Computed values

With r²SCAN, we obtain for O10Sn2Ti3 (Cmm2) a refractive indices for light polarised (along a) of 2.352, a refractive indices for light polarised (along b) of 2.278 and a refractive indices for light polarised (along c) of 2.465. Calculations on IrLa4RhSe2 (P2/m) with r2SCAN+rVV10 yield a resistivity times mean free path along worst axis of 20.8 ×10⁻¹⁶ Ω m². Calculations on Ga12PtTb4 (Im-3m) with r²SCAN yield a states at the Fermi level of 0.19 per eV per atom. With r²SCAN, we obtain for Ba2La2Si4O13 (P-1) a gap slope with pressure of 69.2 meV/GPa, a theoretical gap slope with log volume of -6.36 eV, a theoretical least direct gap slope with log volume of -6.53 eV and a hydrostatic bulk modulus of 91.9 GPa. Calculations on Nb2S6W (C2/m) with r2SCAN+rVV10 yield an energy of formation of -1.0 eV per atom. With r2SCAN+rVV10, we obtain for C12H10Li2N4O10 (P2_1/m) an elastic constant (C44) of 31.1 GPa, an elastic constant (C55) of 17.5 GPa, an elastic constant (C66) of 12.3 GPa, an elastic constant (C15) of -4.3 GPa, an elastic constant (C25) of -10.8 GPa and an elastic constant (C35) of -15.8 GPa. Calculations on the point defect Cl_O (site 3 of 4) in LiO8Sb3 (P2_1/c) (3.12% Cl doping) with PBEsol+D3 yield a theoretical widest gap near the Fermi level of 0.793 eV and a theoretical gap between filled and empty levels of 0.000 eV. With r2SCAN+rVV10, we obtain for monolayer ZrS2 on In(001) a unrelaxed work of separation of 0.553 J/m², a spacing of 2.896 Å, a work function of the contact of 4.069 eV and a change of vacuum level on adding the sheet of 1.204 eV. With r²SCAN, we obtain for NbIrP (Pnma) a mean Bader basin volume (Nb) of 12.9 Å³, a mean Bader basin volume (Ir) of 16.9 Å³ and a mean Bader basin volume (P) of 13.4 Å³. With r²SCAN, we obtain for CSc6Sn2 (P-3m1) (cell parameters taken from Sc6Sn2O) a resistivity from phonons at 300 K (in the basal plane) of 60.67 μΩ cm, a resistivity from phonons at 300 K (along c) of 86.49 μΩ cm, an electron-phonon coupling constant λ of 0.423 and an electrons' mean free path at 300 K of 2.492 nm. With r2SCAN+U, we obtain for AsMnO5Zn (Pnma) a magnetisation of 0.46 T. Calculations on CHfN3Nb3 (P4mm) with MS1 yield an energy of formation of -1.0 eV per atom. Calculations on Al0.6875Ga0.3125As/Ge on Ge(110) with HSE06 with spin–orbit coupling (remark: this method failed a lab check: barrier for electrons) yield an electron barrier from the first layer into the second of -0.189 eV. As measured, Mg2GeO4 (olivine, Pnma) has a density of 4.018 g/cm³ (298 K). Calculations on Mg2GeO4 (Pbam) with HSE06 yield a lattice constant a of 5.060 Å, a lattice constant b of 9.234 Å, a lattice constant c of 2.897 Å, a density of 4.545 g/cm³, a mean distance to the nearest neighbour of 1.930 Å and a shortest distance between two atoms of 1.878 Å. Calculations on CrO24P6Sb3 (R3) with r2SCAN+U yield a rms displacement along one axis at 0 K (Cr) of 0.037 Å, a rms displacement along one axis at 0 K (Sb) of 0.029 Å, a rms displacement along one axis at 0 K (P) of 0.038 Å and a rms displacement along one axis at 0 K (O) of 0.059 Å. Measurements on BCo2 (I4/mcm) find a saturation moment per atom of 0.507 μB (printed per 3d atom). Calculations on BCo2 (Pnma) with r²SCAN yield a magnetisation of 0.96 T and a spin polarisation at Fermi level of -50 %.